DFT results

crystal; symmetry; functional; unit cell volume (Z = 2) [Å³]; volume per atom [Å³]
TiSnP2N6; Imm2, orthorhombic; r²SCAN; 266.1; 13.31